Task: estimate the r²SCAN result for Y2Cu2Si3 (Cmcm).
Answer: twice the first moment of the Eliashberg function α²F(ω) 165 meV² and ω_log (r2SCAN, with any SOC correction) 20.8 meV

Task: estimate the Eliashberg theory (on r2SCAN's linear response, with PBEsol's spin-orbit correction) result for BaCuSn2 (Cmcm).
Answer: twice the first moment of the Eliashberg function α²F(ω) 51.4 meV² and ω_log (r2SCAN, with any SOC correction) 9.1 meV